DFT results

crystal & symmetry & method & remark & result \\
\hline
F4 Np1 O2 Tl2 & C2/m & r²SCAN & - & magnetic moment per formula unit 1.00 μB \\
CoCu2Al & R3m & r²SCAN & another spin order may be lower & net magnetic moment 1.35 μB per formula unit \\
Fe7 Ir1 & Im$\bar{3}$m & r²SCAN & - & total spin moment 19.96 μB per formula unit \\
ZnFeAs2O7 & P21/c & r²SCAN+U & - & net magnetic moment 0.00 μB per formula unit \\